Simulation summary

| crystal | symmetry | case | functional | work function [eV] |
|---|---|---|---|---|
| Y2Zr2N3 | R-3m | (0001) surface | DFT (r2SCAN) | 3.91 |
| FeCo3Ga2 intermetallic | P-3m1 | (0001) face, terminated by half a layer of Ga, with Co and Ga beneath | DFT (r2SCAN) | 4.56 |